At the r²SCAN level, NiSeS (space group P213, #198) shows a magnetic moment of 0.00 μB per formula unit.
According to r2SCAN+rVV10, Y5MgTe4 (space group I4/m) has a magnetic moment per formula unit of 0.00 μB.
At the r²SCAN level, SrRh2P2 (space group I4/mmm) shows a magnetic moment per formula unit of 0.00 μB.
According to r2SCAN+rVV10, CsCd2Se3 (space group P41212, #92) has a net magnetic moment of 0.00 μB per formula unit.